formula  symmetry  method  result
Ir3Si5Zr2  Ibam  r2SCAN meta-GGA  ε″ (interband, 0.5 eV) 33; ε″ (interband, 0.75 eV) 20; ε″ (interband, 1 eV) 18; ε″ (interband, 1.25 eV) 18; ε″ (interband, 1.5 eV) 17; ε″ (interband, 2 eV) 19
lithiotantite (LiO8Ta3)  -  r2SCAN meta-GGA  average Bader charge of Li 0.92 e; average Bader charge of Ta 3.04 e; average Bader charge of O -1.25 e
Ti5O8  P1  r²SCAN+U  effective mass of holes at an angle of 22° to [110] 7.3 mₑ; effective mass of holes at an angle of 25° to [1−1−1] 13 mₑ; effective mass of holes at an angle of 9° to [01−1] 21 mₑ
In4N5Sc  Cmc21  r2SCAN meta-GGA  magnetic moment per atom 0.00 μB/atom